Computed values

Holes in beta-GaSe [P63/mmc] was studied in HSE06 with spin–orbit coupling, where its maximum S²σ/τ at room temperature equals 5.1 ×10¹⁰ W/(m K² s), its maximum S²σ/τ at 600 K equals 13 ×10¹⁰ W/(m K² s) and its maximum S²σ/τ at 900 K equals 21 ×10¹⁰ W/(m K² s).

Within r²SCAN with spin–orbit coupling, hole-type charge carriers in GaCa2GeN [No. 11] (remark: The undoped crystal's own electrons and holes change the coefficient by 10 μV/K or more up to 10¹⁹ per cm³ at 300 K, up to 10¹⁹ at 600 K and up to 10²⁰ at 900 K, and the second set's often at heavier doping and lower temperature too. Those values hang on the gap, and on giving electrons and holes the same relaxation time. r2SCAN usually makes a gap too narrow. HSE06 gives these bands a gap of 0.42 eV) is found to have a maximum power factor divided by relaxation time at 600 K with a Seebeck coefficient magnitude of at least 100 μV/K of 20 ×10¹⁰ W/(m K² s).

Conduction-band electrons in BaLiBS3 [No. 14] was studied in HSE06 with spin–orbit coupling, where its maximum S²σ/τ at room temperature equals 3.6 ×10¹⁰ W/(m K² s), its maximum S²σ/τ at 600 K equals 9.4 ×10¹⁰ W/(m K² s) and its maximum S²σ/τ at 900 K equals 16 ×10¹⁰ W/(m K² s).

Electrons in Ge2TeSe [Pm] was studied in r²SCAN with spin–orbit coupling (remark: The undoped crystal's own electrons and holes change the coefficient by 10 μV/K or more up to 10¹⁸ per cm³ at 300 K, up to 10¹⁹ at 600 K and up to 10²⁰ at 900 K, and the second set's often at heavier doping and lower temperature too. Those values, of which some even have their sign reversed, hang on the gap, and on giving electrons and holes the same relaxation time. r2SCAN usually makes a gap too narrow. HSE06 gives these bands a gap of 0.11 eV), where its maximum S²σ/τ at room temperature equals 8.0 ×10¹⁰ W/(m K² s), its maximum S²σ/τ at 600 K equals 33 ×10¹⁰ W/(m K² s) and its maximum S²σ/τ at 900 K equals 75 ×10¹⁰ W/(m K² s).

Conduction-band electrons in akimotoite (MgSiO3) was studied in r²SCAN with spin–orbit coupling, where its maximum S²σ/τ at room temperature equals 2.7 ×10¹⁰ W/(m K² s), its maximum S²σ/τ at 600 K equals 7.4 ×10¹⁰ W/(m K² s) and its maximum S²σ/τ at 900 K equals 13 ×10¹⁰ W/(m K² s).

Within r²SCAN with spin–orbit coupling, hole-type charge carriers in Sc2Ba2O5 [No. 123] is found to have a maximum S²σ/τ at room temperature of 9.1 ×10¹⁰ W/(m K² s), a maximum S²σ/τ at 600 K of 26 ×10¹⁰ W/(m K² s) and a maximum S²σ/τ at 900 K of 43 ×10¹⁰ W/(m K² s).

Electrons in Cu2CdO4 [I41/amd] was studied in r²SCAN with spin–orbit coupling (remark: The undoped crystal's own electrons and holes change the coefficient by 10 μV/K or more up to 10¹⁸ per cm³ at 600 K and up to 10¹⁹ at 900 K, and the second set's often at heavier doping and lower temperature too. Those values hang on the gap, and on giving electrons and holes the same relaxation time. r2SCAN usually makes a gap too narrow. HSE06 gives these bands a gap of 2.40 eV), where its maximum S²σ/τ at room temperature equals 21 ×10¹⁰ W/(m K² s), its maximum S²σ/τ at 600 K equals 55 ×10¹⁰ W/(m K² s) and its maximum S²σ/τ at 900 K equals 82 ×10¹⁰ W/(m K² s).

Electrons in AuTe2I [Pmma] was studied in HSE06 with spin–orbit coupling, where its maximum S²σ/τ at room temperature equals 4.6 ×10¹⁰ W/(m K² s), its maximum S²σ/τ at 600 K equals 16 ×10¹⁰ W/(m K² s) and its maximum S²σ/τ at 900 K equals 26 ×10¹⁰ W/(m K² s).

Within r²SCAN with spin–orbit coupling, hole-type charge carriers in Nb2Se9 [No. 2] (remark: The undoped crystal's own electrons and holes change the coefficient by 10 μV/K or more up to 10¹⁸ per cm³ at 600 K and up to 10¹⁹ at 900 K, and the second set's often at heavier doping and lower temperature too. Those values, of which some even have their sign reversed, hang on the gap, and on giving electrons and holes the same relaxation time. r2SCAN usually makes a gap too narrow. HSE06 gives these bands a gap of 1.48 eV) is found to have a maximum S²σ/τ at room temperature of 7.0 ×10¹⁰ W/(m K² s), a maximum S²σ/τ at 600 K of 9.0 ×10¹⁰ W/(m K² s) and a maximum S²σ/τ at 900 K of 8.5 ×10¹⁰ W/(m K² s).

Holes in Bi2SeS2 [Immm] was studied in r²SCAN with spin–orbit coupling (remark: The undoped crystal's own electrons and holes change the coefficient by 10 μV/K or more up to 10¹⁹ per cm³ at 600 K and up to 10²⁰ at 900 K, and the second set's often at heavier doping and lower temperature too. Those values, of which some even have their sign reversed, hang on the gap, and on giving electrons and holes the same relaxation time. r2SCAN usually makes a gap too narrow. HSE06 gives these bands a gap of 0.41 eV), where its maximum S²σ/τ at room temperature equals 14 ×10¹⁰ W/(m K² s), its maximum S²σ/τ at 600 K equals 36 ×10¹⁰ W/(m K² s) and its maximum S²σ/τ at 900 K equals 50 ×10¹⁰ W/(m K² s).

Within r²SCAN with spin–orbit coupling, holes in CdSiN2 [I-42d] is found to have a maximum S²σ/τ at room temperature of 24 ×10¹⁰ W/(m K² s), a maximum S²σ/τ at 600 K of 59 ×10¹⁰ W/(m K² s) and a maximum S²σ/τ at 900 K of 78 ×10¹⁰ W/(m K² s).

Within r²SCAN with spin–orbit coupling, hole-type charge carriers in CdAs2 [No. 98] (remark: The undoped crystal's own electrons and holes change the coefficient by 10 μV/K or more up to 10¹⁸ per cm³ at 600 K and up to 10¹⁹ at 900 K, and the second set's often at heavier doping and lower temperature too. Those values, of which some even have their sign reversed, hang on the gap, and on giving electrons and holes the same relaxation time. r2SCAN usually makes a gap too narrow. HSE06 gives these bands a gap of 0.93 eV) is found to have a maximum S²σ/τ at room temperature of 12 ×10¹⁰ W/(m K² s), a maximum S²σ/τ at 600 K of 32 ×10¹⁰ W/(m K² s) and a maximum S²σ/τ at 900 K of 51 ×10¹⁰ W/(m K² s).